Within PET-OMat-S (machine-learned potential), Ti₂Fe₂Rh₂SiAl (P-4m2, #115) is found to have a conventional cell volume of 104.3 Å³, a number of atoms in the cell of 8 and a volume per atom of 13.04 Å³.